Simulation summary

compound; symmetry; method; colour parameter L*; a*; b* coordinate in CIELAB colour space; CIELAB chroma C*
Nb4CP2; P-62m; r²SCAN; 79; 0.00; 3; 3